DFT results

* TaTeS in P2₁/m, monoclinic: r2SCAN+rVV10 formation energy -0.8 eV/atom
* Li₂Cu₂PaTe₄ in C2/m, monoclinic: r2SCAN+rVV10 formation energy -0.7 eV/atom
* LaZn2Ga2 in I4/mmm: DFT-r2SCAN formation energy -0.6 eV/atom
* LaHg₃Al in I4mm, tetragonal: WC formation energy -0.4 eV/atom
* KI in Fm-3m: optB88-vdW formation energy -1.6 eV/atom; vs observed: formation enthalpy = -327.65 kJ/mol, or -1.6979 eV/atom (298 K)
* ordered La₂PTe₀.₅Se₀.₅ in P2/m, monoclinic: r2SCAN+rVV10 formation energy -2.0 eV/atom
* VW₄C₃ in I4/mcm, tetragonal: DFT-r2SCAN formation energy 0.4 eV/atom
* YHfGe in P4/nmm, tetragonal: DFT-r2SCAN formation energy -0.8 eV/atom
* ordered Sn₄As₃Se₀.₅S₀.₅ in Immm, orthorhombic: DFT-HSE06 (remark: doubtful: it includes the strain energy of another functional's geometry) formation energy -0.1 eV/atom
* CuPdSe₂ in Pmna, orthorhombic: DFT-r2SCAN formation energy -0.3 eV/atom
* CaLaPd₂As₂ in P3̄m1, trigonal: DFT (LDA) (remark: doubtful: it includes the strain energy of another functional's geometry) formation energy -1.1 eV/atom
* FeRuNi₂Au₄ in P4mm, tetragonal, (2,2) superlattice: PET-OMat-S (machine-learned potential) formation energy 0.1 eV/atom
* Zn₇S₅SeTe in R3m, rhombohedral: DFT (LDA) (remark: doubtful: it includes the strain energy of another functional's geometry) formation energy -0.5 eV/atom
* AgZrCl₅ in C2/c, monoclinic: r2SCAN+rVV10 formation energy -1.7 eV/atom
* fergusonite LaNbO₄ in C2/c, monoclinic: HSEsol formation energy -3.3 eV/atom
* Ti₃C in Pnma, orthorhombic: PET-OMat-S (machine-learned potential) formation energy -0.4 eV/atom